Simulation summary

Task: estimate the r2SCAN+rVV10 result for C₁₆H₁₄N₂NiO₅ (No. 2).
Answer: magnetic moment 0.00 μB/formula unit

Task: estimate the HSE result for PdCo8 (I4/mmm) (remark: doubtful: the cell isn't fully relaxed).
Answer: magnetic moment 16.12 μB/formula unit